DFT results

| crystal | system | method | formation energy with Fermi level in mid gap [eV] |
|---|---|---|---|
| wurtzite AsGa | tin atom occupying a gallium lattice site, growth conditions most conducive to defect formation | r2SCAN with HSE06 band edges | 0.44 |